formula	space group	theory	result
HfZrTaS6	P312	r2SCAN+D3(BJ)	unit cell volume 191.4 Å³; number of formula units Z 1; volume per atom 21.27 Å³
NiCr3Ag4O8	P2/m	PBE+U	unit cell volume (16 atoms) 187.5 Å³
laurionite-type SrHOI	-	MACE-MPA-0 (machine-learned potential)	conventional cell volume 378.8 Å³; number of atoms in the cell 16
ordered W1.5Mo0.5Si	Fmm2	CHGNet 0.3.0 (machine-learned potential)	volume of the conventional unit cell (24 atoms) 351.7 Å³; volume per atom 14.65 Å³
Ti2WGe2Si4	C2/m	PET-MAD-S 1.6 (machine-learned potential)	volume of the conventional unit cell (18 atoms) 258.5 Å³
VTaO5	I4mm	LDA+U	cell volume (14 atoms) 231.7 Å³
AsSe2	C2	r2SCAN+rVV10	volume of the unit cell 636.0 Å³; number of formula units Z 8
ReTa2B2	P4/mbm	r2SCAN	volume of the unit cell 119.0 Å³; number of atoms in the cell 10
Ru3Ta	P63/mmc	LDA	volume of the unit cell (8 atoms) 112.8 Å³; volume per atom 14.09 Å³
GaAu2Cu4	Cmmm	r2SCAN	cell volume V (Z = 2) 200.3 Å³
GaNiSi	F-43m	r2SCAN	unit cell volume 166.1 Å³; number of formula units Z 4
Al3Cu2	I4/mmm	AM05	conventional cell volume (10 atoms) 137.7 Å³